First-principles data

We ran r2SCAN+rVV10 on K2MgSe2 [Ibam] and found that its net magnetic moment is 0.0 μB per atom.
When CaAg5F8 [I-4] is calculated with r2SCAN, the net magnetic moment is 0.1 μB per atom.
We ran r2SCAN on AuInTe₂ [I-42m, #121] and found that its net magnetic moment is 0.0 μB per atom.
We ran r2SCAN+rVV10 on Na₂Se₃Th [C2/m, #12] and found that its net magnetic moment is 0.0 μB per atom.
When CeS₃Yb [Cmcm, #63] is calculated with r2SCAN, the net magnetic moment is 0.0 μB per atom.
When CoAl4 [Cmmm] is calculated with r2SCAN, the net magnetic moment is 0.0 μB per atom.
When NbCo3Ge2 [P4/mmm] is calculated with PBEsol+SOC, the net magnetic moment is 0.2 μB per atom.
We ran r2SCAN on AcN [Fm-3m, #225] and found that its net magnetic moment is 0.0 μB per atom.
We ran PBEsol+SOC on MnSnTe₄Tl₂ [I-42m, #121] and found that its net magnetic moment is 0.0 μB per atom.
When VZn₂ [P6/mmm, #191] is calculated with r2SCAN+D4, the net magnetic moment is 0.0 μB per atom.
We ran LDA (VWN) on RhCo7 [Fm-3m] and found that its net magnetic moment is 1.4 μB per atom.
We ran r2SCAN+U on Ca2CoF7 [Pnma] and found that its net magnetic moment is 0.0 μB per atom.
When MnO₂₁P₆Ta₂ [P2₁/c, #14] is calculated with r2SCAN+U, the net magnetic moment is 0.2 μB per atom.
When AgEuFS [P4/nmm, #129] is calculated with r2SCAN, the net magnetic moment is 1.7 μB per atom.
When Mn [C2/m, #12] is calculated with r2SCAN, the net magnetic moment is 0.0 μB per atom.
When Mn₂RhZr₃ [P4/mmm, #123] is calculated with r2SCAN, the net magnetic moment is 0.0 μB per atom.
When Ca₂Co₃CuO₁₂Sr₂ [Pm, #6] is calculated with r2SCAN+U, the net magnetic moment is 0.4 μB per atom.
We ran r2SCAN on In₃MgPrPt [Pmma, #51] and found that its net magnetic moment is 0.4 μB per atom.
We ran LDA on zincochromite (Cr₂O₄Zn) (remark: in its own antiferromagnetic order) and found that its net magnetic moment is 0.0 μB per atom.
We ran r2SCAN+U on Cu₂In₂MnO₆Zn [Pm, #6] and found that its net magnetic moment is 0.0 μB per atom.
We ran r2SCAN on Ba₂Co₂Ge₂N [P-1, #2] and found that its net magnetic moment is 0.0 μB per atom.
We ran r2SCAN on BaCu₄N₂ [P-1, #2] and found that its net magnetic moment is 0.0 μB per atom.
We ran r2SCAN on Al₃Mn [I4/mmm, #139] and found that its net magnetic moment is 0.0 μB per atom.
When As₄CuGe₂In [I-4, #82] is calculated with r2SCAN, the net magnetic moment is 0.0 μB per atom.
We ran r2SCAN on F₆KRb₂Sc [I4/m, #87] and found that its net magnetic moment is 0.0 μB per atom.
When O₂₄V₈Y₇ [Cm, #8] is calculated with r2SCAN, the net magnetic moment is 0.3 μB per atom.
When AlV₄Zn [P4/mmm, #123] is calculated with r2SCAN, the net magnetic moment is 0.0 μB per atom.
When Rb6BaSnNb6O21 [R3] is calculated with PBEsol, the net magnetic moment is 0.0 μB per atom.
We ran r2SCAN+D3(BJ) on S₃SeSnV [P3m1, #156] and found that its net magnetic moment is 0.2 μB per atom.
We ran r2SCAN on Co₄Fe₄Si₃ [I-4m2, #119] and found that its net magnetic moment is 1.3 μB per atom.
When N₁₀Nb₂Sc₇Ti [R-3m, #166] is calculated with r2SCAN, the net magnetic moment is 0.0 μB per atom.
We ran r2SCAN on AlTi₃ [Pmmn, #59] and found that its net magnetic moment is 0.0 μB per atom.